r²SCAN run on FrLiS (#198) finished: volume of the conventional unit cell = 338.0 Å³, number of atoms in the cell = 12
GGA-PBEsol run on MoRu5 (#8) finished: volume of the conventional unit cell (12 atoms) = 165.8 Å³
GGA-PBEsol run on LiVPtZn (F-43m) finished: volume of the conventional unit cell (16 atoms) = 209.9 Å³, volume per atom = 13.12 Å³
r²SCAN run on Ba2Au2In (#15) finished: volume of the conventional unit cell = 612.8 Å³, number of formula units Z = 4
GGA-PBEsol run on Sr2SnTe3Se (#40) finished: volume of the conventional unit cell = 963.2 Å³, number of formula units Z = 4
GGA-PBE run on PtGa (P213) finished: volume of the conventional unit cell (Z = 4) = 122.6 Å³
r2SCAN+rVV10 run on Tl8Sm7InSe16 (R-3m) finished: volume of the conventional unit cell (hexagonal axes) = 2824 Å³, number of formula units Z = 3, volume per atom = 29.42 Å³
GGA-PBE run on Lu3ZrRh4 (Im-3m) finished: volume of the conventional unit cell (16 atoms) = 299.4 Å³, volume per atom = 18.71 Å³
r²SCAN run on Pd20Sb7 (#148) finished: volume of the conventional unit cell (hexagonal axes) = 1344 Å³, number of atoms in the cell = 81, volume per atom = 16.59 Å³
r²SCAN run on Sc2NS (R-3m) finished: volume of the conventional unit cell (hexagonal axes, 12 atoms) = 171.8 Å³, volume per atom = 14.32 Å³
r²SCAN run on NaGa2H7 (#5) finished: volume of the conventional unit cell (20 atoms) = 287.4 Å³
r²SCAN run on PbSn4O9 (#5) finished: volume of the conventional unit cell (Z = 2) = 438.5 Å³
r²SCAN run on Mo2RhNi (Pmmm) finished: volume of the conventional unit cell (Z = 1) = 54.98 Å³
PET-OMat-S (machine-learned potential) run on BaGa2SiIn (#42) finished: volume of the conventional unit cell = 493.8 Å³, number of atoms in the cell = 20
r²SCAN run on ZrRhPdCu (#47) finished: volume of the conventional unit cell = 60.22 Å³, number of atoms in the cell = 4, volume per atom = 15.05 Å³
EAM (force field) run on Ta5WMo6 (#71) finished: volume of the conventional unit cell (Z = 2) = 397.7 Å³, volume per atom = 16.57 Å³